crystal, symmetry, method, remark, result
Gd2S3-type yttrium oxide, -, r²SCAN, -, unit cell volume (Z = 4) 256.0 Å³; volume per atom 12.80 Å³
ordered In0.5Al0.5P, P3m1, GGA-PBEsol, -, unit cell volume (4 atoms) 91.21 Å³; volume per atom 22.80 Å³
Fe6Co4NiPd, C2/m, r²SCAN, doubtful: it relaxed to a cell whose proportions differ from the given one's by over 8%, unit cell volume 285.5 Å³; number of atoms in the cell 24
Tm2TeO6, P321, r²SCAN, -, unit cell volume 353.7 Å³; number of formula units Z 3
Cu7CdIn8Te16, I-4, HSEsol, -, unit cell volume 1939 Å³; number of atoms in the cell 64
Fe3ZnC, R-3m, r²SCAN, -, unit cell volume (hexagonal axes) 169.9 Å³; number of atoms in the cell 15; volume per atom 11.33 Å³
Cs16Li16Co7O29(BO3), P1, r²SCAN+U, -, unit cell volume (Z = 1) 1194 Å³; volume per atom 16.58 Å³
Al2STe2, I41md, LDA, -, unit cell volume (20 atoms) 653.0 Å³
CaHf4Rh5, P4/mmm, r²SCAN, -, unit cell volume 180.3 Å³; number of atoms in the cell 10
In2CoNiBi2, R3m, MACE-MPA-0 (machine-learned potential), -, unit cell volume (hexagonal axes) 395.1 Å³; number of atoms in the cell 18
Na2RuBr6, R-3, r²SCAN+rVV10, -, unit cell volume (hexagonal axes) 734.1 Å³; number of atoms in the cell 27
Cu18Ga, R-3, r²SCAN, -, "unit cell volume (hexagonal axes, 57 atoms) 660.6 Å³"
CrFeB4, P6/mmm, MS-PBEl, doubtful, unit cell volume (Z = 2) 91.36 Å³
Sn2Ge3C, Imm2, GGA-PBEsol, -, unit cell volume 262.7 Å³; number of atoms in the cell 12
AlInSe2, Cm, r²SCAN, -, unit cell volume 186.8 Å³; number of formula units Z 2
ordered W0.5Mo0.5Si2, C2/m, GGA-PBE, -, unit cell volume 164.4 Å³; number of atoms in the cell 12
Ga2S3, R-3m, HSE06+D3, -, "unit cell volume (hexagonal axes, 15 atoms) 270.9 Å³"
PtSn2Nb2S10, P-3m1, rev-vdW-DF2, -, unit cell volume 309.8 Å³; number of atoms in the cell 15
SrTl, Pm-3m, PET-OMAD-S (machine-learned potential), -, unit cell volume (2 atoms) 65.34 Å³; volume per atom 32.67 Å³
Fe8Sn, I4/mmm, PET-OMat-S (machine-learned potential), -, unit cell volume 217.1 Å³; number of atoms in the cell 18
KTlI2, Cm, r²SCAN, -, unit cell volume (Z = 10) 1919 Å³
InBAsSb, R3m, GGA-PBEsol, -, unit cell volume (hexagonal axes) 249.1 Å³; number of formula units Z 3
Ca2MgN2, C2/m, LDA, -, unit cell volume 332.7 Å³; number of formula units Z 4
ordered WSe0.5Te1.5, C2/m, rev-vdW-DF2, -, unit cell volume (24 atoms) 584.7 Å³; volume per atom 24.36 Å³